DFT results

compound, symmetry, system, theory, remark, result
orthorhombic Al5Ba2Zn, Cmcm, -, r²SCAN, -, enthalpy of formation -0.20 eV atom⁻¹
tetragonal Br4HfI2K2, I4/mmm, -, r2SCAN+rVV10, -, density of states effective mass for electrons 4.3 m₀; 300 K effective density of conduction-band states NC 2.2e+20 per cm³; energy separation to the next conduction band 0.00 eV; effective hole mass 1.3 m₀; mdh* 3.1 m₀; 300 K effective density of valence-band states NV 1.4e+20 per cm³
monoclinic SSe5Zr2, Pm, -, r2SCAN+D3(BJ), -, enthalpy of formation -1.29 eV atom⁻¹
hexagonal B3F12Pu, P6_3/m, -, r2SCAN+U, -, energy above the hull (EAH) 0.0 meV per atom; crystal density 4.08 g/cm³
BaNb4O6(100) [P4/mmm] on TiS3(001) [P2_1/m], -, -, r2SCAN+rVV10, -, shortest distance across the interface 2.44 Å; interface dipole potential step ΔV -1.66 eV
orthorhombic tricopper silicide, Pmm2, -, r²SCAN, -, CIE 1976 lightness 85; a* value 5; CIELAB b* 8; chroma C* 10
Ca4Cd, P-1, -, MACE-MPA-0 (machine-learned potential), -, volume 36.8 A^3/atom
hexagonal As2Mg2Ni, P6_3/mmc, -, r²SCAN, -, unscreened Drude ħω_p 3.45 eV; smallest principal Drude plasma energy ħω_p 3.16 eV; position of the lowest plasmon resonance 16.94 eV; plasmonic FOM (−Re ε/Im ε) at 633 nm 0.30; fraction of incident sunlight absorbed by an opaque specimen 47 %; luminous transmittance T_lum for a 10 nm thin film 45 %
tetragonal CsH5HgRb2, I4/mcm, -, r2SCAN shifted to the HSE06 gap, -, direct absorption edge (α = 1 μm⁻¹) 3.95 eV; calculated optical absorption onset relative to Eg 0.11 eV; direct absorption edge (α = 10 μm⁻¹) 4.81 eV; direct optical absorption coefficient α at λ = 589 nm 0.00 per μm; η_max of an ideal 0.5 μm thick solar cell (direct transitions only) 0.0 %
tetragonal Mg4PdRh, P4/mmm, "(100) slab, outermost layer a half layer of Mg2Pd, subsurface Mg2Rh", r²SCAN, -, Δz of surface Pd (positive away from the slab center) -0.08 Å
CaCO3(10−14) (calcite structure) covered by Pb(111), -, -, r2SCAN+rVV10, this method failed a lab check: a work of adhesion's change between two substrates, work of separation 0.33 J/m2; work of adhesion (capped at twice the metal surface energy) 0.33 J/m2; Young–Dupré contact angle 107 degrees
ScTa2C3, Immm, -, r²SCAN, -, Ta–C nearest-neighbor distance 2.23 Å; Sc–C nearest-neighbor distance 2.24 Å
La6Pt5, C2/m, -, r²SCAN, -, CIE 1976 lightness 82; a* value -5; CIELAB b* 40; chroma C* 41
amorphous Al34Ba30La28Si8 oxide, -, -, r2SCAN+rVV10, a learned potential made the glass, volumetric mass density 4.87 g/cm³
triclinic PS2ScSe2, P-1, -, r2SCAN with spin–orbit coupling, -, intrinsic electrical conductivity divided by the relaxation time at 900 K 0.00048 ×10¹⁸ per Ω m s
NbAs0.733P0.267, I4_1md, random substitutional alloy, r²SCAN, -, ΔE_mix 7.0 meV per atom; solid-solution interaction parameter W 0.071 eV per shared site; crystal density 7.56 g/cm³; excess volume relative to Vegard's law 0.0 %